Al₆SmLa₂ (space group P6/mmm) by r2SCAN meta-GGA -> cell volume (9 atoms) 223.6 Å³, volume per atom 24.84 Å³